First-principles data

Q: What does r²SCAN with HSE06 band edges give for the F interstitial in hexagonal La<sub>2</sub>O<sub>3</sub> (space group P-3m1) (at the allowed chemical potentials that minimize its formation energy)?
A: The formation energy at the VBM for charge state +1 is 0.33 eV and the formation energy at the VBM for charge state -1 is 2.96 eV.

Q: What does PET-OMat-S (machine-learned potential) give for WRh<sub>4</sub>Al<sub>3</sub> (space group P4/mmm)?
A: The lowest Γ-point phonon frequency excluding acoustic modes (imaginary reported as negative) is 82.44 1/cm.

Q: What does DFT-r2SCAN give for Fr<sub>2</sub>Cu<sub>3</sub>ZrF<sub>12</sub> (space group R-3m)?
A: The electron density-of-states effective mass is 3.9 m0, the 300 K effective density of conduction-band states N<sub>C</sub> is 1.9e+20 per cm³, the splitting between the lowest CB and the next like-spin CB is 0.75 eV, the energy distance to the bottom of the conduction band of opposite spin is 0.49 eV, the effective mass of a hole (m*<sub>h</sub>) is 12 m0 and the density of states effective mass of holes is 7.5 m0.

Q: What does r²SCAN with HSE06 band edges give for F replacing O in Y<sub>2</sub>OS<sub>2</sub> (space group P2<sub>1</sub>/c) (at the allowed chemical potentials that minimize its formation energy) (remark: further charges may be stable)?
A: The formation energy at the VBM for charge state +1 is -2.25 eV.

Q: What does DFT-r2SCAN give for Rh<sub>4</sub>GeAs<sub>3</sub> (space group Pm)?
A: The elastic constant C<sub>46</sub> is 0.6 GPa.

Q: What does DFT-r2SCAN give for FeCoSn<sub>4</sub> (space group I422)?
A: The net magnetization is 0.0 μB/atom.

Task: estimate the r²SCAN+rVV10 result for Ca<sub>2</sub>YSe<sub>3</sub> (space group Immm).
Answer: V<sub>zz</sub> at the Ca nucleus -0.31 ×10²¹ V/m², calcium electric field gradient (EFG) asymmetry parameter 0.29, modulus of the calcium nuclear quadrupole coupling e²Qq/h 0.307 MHz, highest nuclear quadrupole resonance frequency of calcium 0.065 MHz, V<sub>zz</sub> at the Y nucleus 1.73 ×10²¹ V/m² and yttrium electric field gradient (EFG) asymmetry parameter 0.30

Task: estimate the HSE06+D3 result for Sb<sub>2</sub>S<sub>3</sub> (space group Pnma).
Answer: net magnetization 0.0 μB/atom